Within GGA-PBEsol, tetragonal Fe₄Pd₃Ni intermetallic in I4/mmm is found to have a magnetic moment of 13.01 μB/formula unit.

Nowotny chimney-ladder Mn₁₅Si₂₆ was studied in vdW-DF2, where its magnetic moment per formula unit equals 0.72 μB.

monoclinic BiMnSe₂I in C2/m was studied in r2SCAN+rVV10, where its net magnetic moment equals 0.00 μB per formula unit.

Y6CuSb2 in P-62m was studied in r2SCAN+rVV10, where its magnetic moment equals 5.27 μB per formula unit.

Within r²SCAN, trigonal PtCo₂Ni intermetallic in P3m1 (remark: another spin order may be lower) is found to have a magnetic moment of 4.78 μB/formula unit.

Within GGA-PBE, Li2VCoAs2 in P-4m2 is found to have a magnetic moment of 0.00 μB/formula unit.

Within LDA, tetragonal FeIr₃ intermetallic in P4/mmm is found to have a net magnetic moment of 0.00 μB per formula unit.

Sr3PO4N in P63mc was studied in r²SCAN, where its magnetic moment equals 0.00 μB per formula unit.

Within r²SCAN, orthorhombic Sr₂AsF in Cmcm is found to have a magnetic moment of 0.00 μB/formula unit.

Within r²SCAN, monoclinic K₂PbIn₂O₆ (potassium lead indium oxide) in C2/m is found to have a magnetic moment of 0.00 μB/formula unit.

orthorhombic LiCoPtO₄ (lithium cobalt platinum oxide) in Imma was studied in PBE+U, where its net magnetic moment equals 0.00 μB/formula unit.

Zr6RuAs2 in P-62m was studied in r²SCAN, where its magnetic moment per formula unit equals 0.00 μB.

monoclinic Cr₃SnO₈ (chromium tin oxide) in P2 was studied in GGA-PBEsol (remark: another spin order may be lower), where its total magnetic moment per formula unit equals 6.0 μB.

trigonal SrCuFeF₆ (strontium copper iron fluoride) in P3̄1c was studied in PBE+U (remark: another spin order may be lower), where its total spin moment equals 5.00 μB/formula unit.

tetragonal Mn₂FeAl₃ intermetallic in P4/mmm was studied in PBEsol+SOC, where its magnetic moment per formula unit equals 4.17 μB.

Ba2Ir in P-3m1 was studied in r2SCAN+rVV10, where its total spin moment per formula unit equals 0.11 μB.